Computed values

[r²SCAN] CuCd2ZnS4 (I-42m): volume of the conventional unit cell = 348.0 Å³, number of atoms in the cell = 16
[GGA-PBE] NbNiB2 (Pnma): cell volume V = 161.6 Å³, number of formula units Z = 4
[PET-OMAD-S (machine-learned potential)] KNa2BiO4 (I-42m): unit cell volume (16 atoms) = 273.7 Å³
[LDA] ScCo2ZnGe2 (P-3m1): unit cell volume = 81.76 Å³, number of atoms in the cell = 6
[GGA-PBEsol] ordered HgSe0.2Te0.8 (R3m): cell volume (hexagonal axes, 30 atoms) = 1007 Å³
[PET-OMat-S (machine-learned potential)] KAg3TiSe4 (P-43m): cell volume (Z = 1) = 267.1 Å³
[r²SCAN] Na3SbS4 (I-43m): unit-cell volume = 367.8 Å³, number of formula units Z = 2
[r²SCAN] Zr2SiGe3 (Amm2): volume of the unit cell = 212.4 Å³, number of atoms in the cell = 12
[revPBE] half-Heusler HfPdSn: unit cell volume = 262.1 Å³, number of formula units Z = 4, volume per atom = 21.84 Å³
[rigid-ion Morse (force field)] BaAl2O4 (P2_1/m): volume of the unit cell = 165.4 Å³, number of formula units Z = 2
[r²SCAN+U] CdCoGe2O6 (C2/c): cell volume = 476.8 Å³, number of atoms in the cell = 40, volume per atom = 11.92 Å³
[r²SCAN] InGaSbBi (R3m): cell volume (hexagonal axes) = 1623 Å³, number of formula units Z = 12
[r²SCAN] NaCN2H (Pbcm): unit cell volume (20 atoms) = 231.2 Å³
[PET-OMAD-S (machine-learned potential)] SnS (Pnma): cell volume V (8 atoms) = 185.8 Å³
[r²SCAN+U] V2P2O7 (P2_1/c): unit cell volume = 506.4 Å³, number of formula units Z = 4
[r²SCAN+rVV10] CsHg2InF6 (I-4): volume of the conventional unit cell = 448.6 Å³, number of formula units Z = 2
[r²SCAN+U] K4AgNp3O12 (Im-3m): unit cell volume (Z = 2) = 617.6 Å³
[rVV10] InB2N3 (C2/m): volume of the unit cell (24 atoms) = 269.4 Å³, volume per atom = 11.23 Å³
[r²SCAN] Ti6IrCu (Pm-3): unit cell volume = 124.6 Å³, number of formula units Z = 1, volume per atom = 15.57 Å³
[r²SCAN] KBaScMoO6 (P4/nmm): cell volume V (20 atoms) = 265.8 Å³
[GGA-PBE] Sc2PbS4 (Pnma): conventional cell volume = 612.2 Å³, number of atoms in the cell = 28
[PET-OMat-S (machine-learned potential)] Co3Ni4Ge4 (P3m1): unit cell volume (Z = 1) = 136.1 Å³, volume per atom = 12.37 Å³
[r²SCAN] NaCaAlSi2O7 (Cmm2): unit cell volume (48 atoms) = 586.6 Å³
[GGA-PBEsol] MgNi4H4 (I4/m): cell volume (18 atoms) = 133.0 Å³